First-principles data

When N_O in YBS3O12 in C2/c, No. 15 (site 8f at 0.03 0.25 0.88) is calculated with r²SCAN with HSE06 band edges, the (+/2+) CTL above the VBM is 0.66 eV, the (+/2+) CTL below the CBM is 6.90 eV, the (0/+) CTL above the VBM is 1.33 eV, the (0/+) CTL below the CBM is 6.23 eV, the (-/0) CTL above the VBM is 2.91 eV and the (-/0) CTL below the CBM is 4.65 eV.
We ran r²SCAN+rVV10 on R3m GeTe(11-20) on Imma Zn2SnO4(010) [spinel (110)] and found that its ideal work of separation is 1.39 J/m², its shortest distance across the interface is 1.92 angstrom and its interface dipole potential is 0.558 eV.
When VMo2Cr3 in Cmmm, No. 65 is calculated with DFT (r2SCAN), the reflectivity for light of wavelength 450 nm is 59 %, the reflectivity for light of wavelength 550 nm is 60 %, the reflectivity for light of wavelength 633 nm is 60 % and the reflectivity for light of wavelength 650 nm is 60 %.
We ran r²SCAN shifted to the HSE06 gap on Ta2Ru3Sn2 in R3m and found that its calculated blueshift of the absorption onset from the bandgap is 0.66 eV, its photon energy hν at the 10 per micron onset of direct absorption is 1.80 eV, its linear absorption coefficient (direct transitions, 589 nm) is 42 per μm and its ideal solar cell efficiency for a 0.5 μm thick absorber with direct absorption only is 14.7 %.
When SiB10P10 in I4_1md, No. 109 is calculated with DFT (r2SCAN), the net magnetic moment μ is 0.00 Bohr magnetons per atom.
When neodymium aluminate in R-3c, No. 167 is calculated with DFT (r2SCAN) (remark: 4f levels left out), the hydrostatic pressure coefficient of the energy gap is -4.5 meV/GPa, the calculated slope of Eg versus the natural logarithm of volume is 0.94 eV, the calculated derivative of the smallest direct gap with respect to ln V is 1.18 eV and the bulk modulus under hydrostatic loading is 208 GPa.
When Y2InSn in Amm2 is calculated with DFT (r2SCAN), the CIE L* is 71, the CIE a* is 0.00, the b* is 2 and the CIE 1976 a,b chroma is 2.
When LaIr4Ge6 in I-42m, No. 121 is calculated with DFT (r2SCAN), the interband imaginary permittivity ε″ at 3 eV is 20 and the interband imaginary permittivity ε″ at 5 eV is 12.